DFT results

La4Y3ScSe8 (space group R-3m)
functional: r²SCAN+rVV10
E above hull: 15 meV per atom
crystal binding energy relative to isolated atoms: 5.61 eV/atom
density of states at the Fermi level: 0.51 per eV per atom
bare Sommerfeld coefficient: 19.2 mJ/(mol K²)
theoretical density: 6.14 g/cm3